Calculated properties

According to DFT-r2SCAN, Fr2Ga2Sb2O in No. 12 has a unit-cell volume (Z = 2) of 449.5 Å³.
At the HSE06+D3(BJ) level, La4Sb2S3 in No. 164 shows a unit cell volume of 271.2 Å³ and a number of formula units Z of 1.
At the PET-OMat-S (machine-learned potential) level, LaMnP2 in No. 166 shows a unit-cell volume (hexagonal axes) of 223.2 Å³, a number of atoms in the cell of 12 and a volume per atom of 18.60 Å³.
At the optB86b-vdW level, AlSn3Cu2 in No. 42 shows a cell volume of 467.2 Å³ and a number of formula units Z of 4.